Calculated properties

At the r2SCAN with HSE06 band edges level, the V_{Pr} defect in praseodymium oxytelluride (I4/mmm, no. 139) (remark: further charges may be stable) shows a unpaired electrons outside 4f shells (charge -2) of 1 and a unpaired electrons outside 4f shells (charge -3) of 0.00.
At the r2SCAN meta-GGA level, LiSc2O3 (lithium scandium oxide) (C2/m, no. 12) shows a bulk modulus of 151 GPa.
At the r2SCAN+U level, FeTiF6 (iron titanium fluoride) (P-1, no. 2) shows a field gradient Vzz (Fe) of 19.4 ×10²¹ V/m², a field gradient's asymmetry (Fe) of 0.04, a field gradient Vzz (Ti) of 1.89 ×10²¹ V/m², a field gradient's asymmetry (Ti) of 0.16, a quadrupole coupling size (Ti) of 11.3 MHz and a highest NQR line (Ti) of 2.41 MHz.
At the r2SCAN meta-GGA level, AgGa3Cr8Se16 (silver gallium chromium selenide) (P-4m2, no. 115) shows a site moments (Ag) of -0.04 μB.